Within r2SCAN meta-GGA, CuAl5Se8 (C2) is found to have a powder SHG coefficient of 8.22 pm/V, a maximum SHG coefficient d for parallel pump and harmonic polarizations of 12.9 pm/V and a Miller's delta of 0.070 pm/V.
Within DFT (PBEsol), MnRh3Al2 (P4/mmm) (remark: not the ground state; without LO-TO splitting) is found to have a highest-frequency Γ mode without LO–TO splitting of 381 1/cm.
YRhAu2 (I4/mmm) was studied in r2SCAN meta-GGA, where its CIE 1976 lightness equals 78, its CIE 1976 a* coordinate equals -4, its colour coordinate b* equals 8 and its chroma C* equals 9.
Nb5Cu4Si4 (I4/m) was studied in r2SCAN meta-GGA, where its stiffness coefficient c11 equals 310 GPa, its stiffness coefficient c12 equals 142 GPa, its stiffness coefficient c13 equals 134 GPa, its stiffness coefficient c33 equals 305 GPa, its stiffness coefficient c44 equals 133 GPa and its stiffness coefficient c66 equals 113 GPa.
A (110) slab of Mg2SnGeN4 (Pmn2_1) (outermost layer SnN, subsurface Mg) was studied in r2SCAN meta-GGA, where its height of occupied surface states above the valence-band maximum (VBM) equals 0.51 eV, its lowest empty surface level below the bottom of the conduction band equals 0.41 eV and its direction-averaged surface stress (tensile positive) equals -0.2 N/m.
Within r²SCAN+rVV10, BaHgSnS4 (Ama2) is found to have an E_above_hull of 4 meV atom⁻¹, a cohesion energy of 3.72 eV per atom, a volumetric mass density of 4.97 g/cm^3 and a heat of formation with spin-orbit effects included of -1.046 eV per atom. Experiment gives BaHgSnS4 (phase not stated) a density of 4.96 g/cm³ (orthorhombic, experimental density).
Rb3Ag3As2 (R-3m) was studied in PET-OMat-S (machine-learned potential), where its K_0 equals 19 GPa.
YAg2ScO4 (P-3m1) was studied in r2SCAN meta-GGA, where its Sc quadrupolar coupling constant C_Q (absolute value) equals 27.6 MHz and its max. NQR freq. (Sc) equals 5.91 MHz.
Within HSE06 hybrid DFT, Zr on Si's site next to Zr on Si's site in α-quartz SiO2 (P3221) (remark: shallow levels aren't counted) is found to have a highest thermodynamically stable charge state of 1 e and a lowest stable charge state of -1 e.
Ge2SiAs3 (C2/m) was studied in r²SCAN+rVV10 shifted to the HSE06 gap, where its long-wavelength refractive index equals 3.44, its optical dielectric constant equals 11.9, its real part of the complex refractive index at 589 nm equals 4.01, its birefringence in the long-wavelength limit equals 0.074, its birefringence (λ = 589 nm) equals 0.253 and its direct optical absorption onset E_onset at 1 μm⁻¹ equals 1.54 eV.
ordered Cd0.5Zn0.5Se (I-42d) was studied in r²SCAN+rVV10 and r²SCAN, where its longitudinal e_max equals 0.18 C/m2, its longitudinal d_max equals 3.1 pC/N, its maximum piezoelectric strain constant in shear equals 5.4 pC/N, its hydrostatic charge coefficient d_h (absolute value) equals 0.0 pC/N, its maximum longitudinal piezoelectric voltage coefficient equals 35.3 mV m/N and its maximum k_t² equals 0.4 %.
CaHfWO6 (P-31c) (300 K) was studied in r2SCAN meta-GGA, where its median group velocity v_g of the heat carriers in the direction of maximum thermal conductivity equals 2.3 km s⁻¹ and its median relaxation time of heat-carrying phonons along the highest-κ direction equals 9.0 ps.
a ZrSSe/WSSe heterobilayer was studied in r²SCAN+rVV10, where its binding energy E_b equals 15.83 meV/Å^2, its vdW gap width equals 3.513 angstrom and its interface dipole (ID) equals 0.112 eV.
Within r²SCAN+rVV10, Cs4Sr3Br10 (I4/mmm) is found to have a modulus of rigidity of 7.8 GPa, a modulus of elasticity of 20.3 GPa, a Poisson ratio of 0.31, a volumetric mass density of 3.68 g/cm^3, an inverse volume compressibility of 17.6 GPa and an A_U of 3.6.
LiW2O4Br5 (Cc) (spin polarization neglected) was studied in r²SCAN+rVV10, where its ΔH_f equals -1.56 eV per atom.
Within r2SCAN meta-GGA, Hf3Zr2As2 (C2/m) is found to have a ΔH_f of -0.77 eV per atom.
Ti2Co2NiSi4 (P-3m1) was studied in MS-PBEl (remark: doubtful: it includes the strain energy of another functional's geometry), where its ΔH_f equals -0.48 eV per atom.
Sr6TeS4 (Cmcm) was studied in r²SCAN+rVV10, where its tellurium electric field gradient (V_zz) equals -11.1 ×10²¹ V/m² and its η of the EFG at Te equals 0.94.
C9H14N3O10S3Sm (P-1) was studied in r²SCAN+rVV10, where its stiffness coefficient c45 equals 3.7 GPa, its stiffness coefficient c46 equals 2.6 GPa and its stiffness coefficient c56 equals 1.6 GPa.
MnNi12Zn3 (P4/mmm) was studied in r²SCAN + spin-orbit coupling, where its spin magnetisation equals 0.61 T.
Within r²SCAN shifted to the HSE06 gap, K2La2O(BO3)2 (P21/c) is found to have a direct optical absorption onset E_onset at 1 μm⁻¹ of 6.22 eV, a calculated onset–gap separation (E_onset − E_gap) of 0.35 eV, a direct optical absorption onset E_onset at 10 μm⁻¹ of 6.55 eV, an absorption coefficient at 589 nm from direct transitions of 0.00 per μm and a maximum theoretical PV efficiency for a 0.5-micrometer-thick absorber (direct absorption only) of 0.0 %.
ordered Sr0.5Ca0.5Y (P4mm) was studied in r2SCAN meta-GGA, where its CIE 1976 lightness equals 81, its CIE 1976 a* coordinate equals 1, its colour coordinate b* equals 4 and its chroma C* equals 4.
Within r²SCAN+rVV10, R-3m Pt3Te4(0001) on I41/amd YVO4(100) is found to have a minimum distance across the interface d_min of 3.07 angstrom and a dipole-induced potential shift at the interface of -0.01 eV.
The neutral manganese vacancy (VMn) in MnNiP (P-62m) (Mn-rich) was studied in r2SCAN meta-GGA, where its ΔE_f equals 0.90 eV.
Within r²SCAN+U, Mn8PoO16 (P-1) is found to have a density of states at the Fermi energy of 0.15 per eV per atom.
LuZnGaO4 (R3m) was studied in strained cells' stresses (r²SCAN), where its longitudinal elastic stiffness given to AMSET equals 263 GPa.
Within r2SCAN meta-GGA, Ba3CuRu2O9 (P2_1/m) is found to have a mean combined spin moment of each Cu atom and the polarization it induces of 0.81 Bohr magnetons and a mean combined spin moment of each Ru atom and the polarization it induces of 2.74 Bohr magnetons.
Within r²SCAN+rVV10, Al4SbAs3 (P-43m) is found to have a √⟨u²⟩ per Cartesian component for Al at 298 K of 0.093 angstrom, a √⟨u²⟩ per Cartesian component for Sb at 298 K of 0.087 angstrom and a √⟨u²⟩ per Cartesian component for As at 298 K of 0.087 angstrom.
Rb6HgS4 (P63mc) was studied in r²SCAN+rVV10 and r²SCAN, where its dimensionless Fröhlich coupling strength for electrons equals 1.96, its E_b (electron polaron) equals 53 meV, its polaron-renormalized electron effective mass equals 0.52 m₀, its Frohlich coupling strength for holes equals 7.20 and its average LO phonon energy equals 26 meV.
Within r²SCAN+rVV10, Ba3Se2S (Immm) is found to have a √⟨u_a²⟩ of S at 298 K of 0.105 angstrom, a S rms displacement from equilibrium along b, ⟨u_b²⟩^(1/2), at 298 K of 0.113 angstrom and an rms vibrational amplitude of sulfur in the c direction at 298 K of 0.106 angstrom.
Within HSE06 hybrid DFT, BaCdS2 (Pnma) is found to have a calculated smallest direct gap of 2.65 eV and a calculated band gap including spin-orbit coupling of 2.65 eV.
CaIn2N2 (R-3m) was studied in r2SCAN meta-GGA, where its CIE 1976 lightness equals 67, its CIE 1976 a* coordinate equals -1, its colour coordinate b* equals 10 and its chroma C* equals 10.